Computed values

Formula, Symmetry, System, Theory, Remark, Peak relaxation-time-normalized power factor at 300 K with S at least 100 μV K⁻¹ in absolute value [×10¹⁰ W/(m K² s)]
ordered RuAs1.5P0.5, "Pm, monoclinic", p-type carriers, r2SCAN + SOC, "The undoped crystal's own electrons and holes change the coefficient by 10 μV/K or more up to 10¹⁸ per cm³ at 600 K and up to 10²⁰ at 900 K, and the second set's often at heavier doping and lower temperature too. Those values hang on the gap, and on giving electrons and holes the same relaxation time. r2SCAN usually makes a gap too narrow. HSE06 gives these bands a gap of 0.84 eV", 14